We ran MACE-MPA-0+D3(BJ) (machine-learned potential) on a two-dimensional structure of Hf$_{2}$ZrTi$_{2}$S$_{10}$ (C2) (2-layer-thick film) and found that its energy of cleavage is 0.41 J/m².